Calculated properties

[r²SCAN] SrO2 (I4/mmm), (105) surface, ending in half a plane of SrO2 over SrO2: calculated surface electronic gap = 2.96 eV
[r2SCAN+rVV10] antimony trisulfide (Sb2S3) (C2/m, #12), (2 0 -1)-oriented surface, Sb-terminated, with Sb and S beneath: calculated surface electronic gap = 1.23 eV
[r2SCAN+rVV10] Sr3Te2Se (P-3m1, #164), (10-12)-oriented surface, Sr3Te2Se-terminated, with Sr3Te2Se beneath: calculated surface electronic gap = 2.08 eV
[r²SCAN] Ca5P3H (P6_3/mcm, #193), (10-10)-oriented surface, P-terminated, with Ca beneath: calculated surface electronic gap = 0.64 eV